In2MoN4 (Fd-3m, no. 227), temperature: 300, grain: 20, mass of: Mo, mass: 183.8 by Boltzmann equation in r2SCAN+rVV10, with Mo's mass set to 183.8 -> share of κ_lat due to interband phonon tunnelling at room temperature (r2SCAN, Boltzmann equation, mass substitution on one element) 2.75 %, relative weight of four-phonon processes in the scattering of heat-conducting phonons at room temperature after changing the mass of one atomic species (r2SCAN Boltzmann transport) 5.8 %, κ-weighted median phonon MFP at room temperature with mass substitution on one element (Boltzmann transport, r2SCAN meta-GGA) 123.0 nm, κL along a at room temperature (BTE, r2SCAN, one element's mass modified) 17.52 W/m·K, b-direction κph at room temperature from the Peierls–Boltzmann equation at the r²SCAN level, with one element assigned a different atomic mass 17.52 W/m·K, κph ∥ c (300 K, phonon BTE, DFT-r2SCAN, modified mass for one element) 17.52 W/m·K
Ca4RhP (P4/mmm, no. 123) by r²SCAN -> interband imaginary permittivity ε″ at 0.5 eV 4.6, interband imaginary permittivity ε″ at 0.75 eV 4.0, interband imaginary permittivity ε″ at 1 eV 2.8, interband imaginary permittivity ε″ at 1.25 eV 1.8, interband imaginary permittivity ε″ at 1.5 eV 2.5, interband imaginary permittivity ε″ at 2 eV 10
RbSbSeO6 (P312, no. 149) by r2SCAN+SOC -> VB spin splitting 9 meV, conduction-band spin splitting 0.00 meV
Tb(HCO2)3 (R3m, no. 160) by r²SCAN -> maximum Pockels coefficient r_max 3.07 pm/V, maximum electro-optic figure of merit n³r 15.8 pm/V, maximum electro-optic figure of merit n³r/ε (ε along the field) 2.11 pm/V
non-crystalline HfTaSrSiOx (Hf:Ta:Sr:Si = 31:26:23:20) by r²SCAN (remark: a learned potential made the glass) -> zero-frequency dielectric constant 13.060
V3S(110) (I-42m)/CuInO2(01-12) (R-3m) by r2SCAN+rVV10 -> shortest nearest-neighbor distance across the interface 1.79 Å, interface dipole Δ -0.05 eV
K2TiS3(20-1) slab (C2/c, no. 15) by r²SCAN -> surface ionization potential (IP) 4.83 eV
NiSeS (Imma, no. 74) by r2SCAN+rVV10, quasi-harmonic to first order -> average linear thermal expansion coefficient at room temperature (dispersion-corrected r2SCAN) 4.7 ppm/°C, r2SCAN average linear TEC in the range 300–1000 K 4.9 ppm/°C, average Grüneisen parameter at room temperature (r2SCAN) 0.40, (∂P/∂T)_V at room temperature (r2SCAN) 0.82 MPa/K
Ca4Bi2O(001) (I4/mmm)/Ca4Sb2O(001) (I4/mmm) by r2SCAN+rVV10 -> work of separation (WoS) 1.10 J m-2, shortest nearest-neighbor distance across the interface 3.19 Å, interface dipole Δ 0.0930 eV
SrNp(PO4)2 (Cmce) by r2SCAN+U -> net magnetization 0.25 μ_B/atom
LiBaNpTe3 (Cmcm, no. 63) by r2SCAN+rVV10 -> mean Bader atomic volume of lithium 3.8 Å3, mean Bader atomic volume of barium 29.2 Å3, mean Bader atomic volume of neptunium 23.8 Å3, mean Bader atomic volume of tellurium 47.7 Å3
KGdMnS3 (Cmcm, no. 63) by r2SCAN+rVV10 -> hole eff. mass (b direction) 2.1 m_e, hole effective mass along a 4.1 m_e, hole effective mass along c 4.2 m_e
Ti2ReSSe5 (Cm, no. 8) by OFR2 -> DOS within ~0.2 eV of EF 0.816 states/eV per atom
Hf3Mn2RuO (F-43m, no. 216) by r²SCAN -> bulk modulus B 156 GPa
C5H8O3 (C2/c) by r2SCAN+rVV10 -> effective hole mass 6° away from the [10−1] direction 2.8 m_e, hole eff. mass (b direction) 3.8 m_e, effective hole mass along a direction tilted 23° from the normal to the a–b plane 8.0 m_e
Mg2ZnCdSe4 (Cm, no. 8), +2% (010) biaxial strain by r²SCAN (remark: without LO-TO splitting) -> top zone-centre optical mode 289 1/cm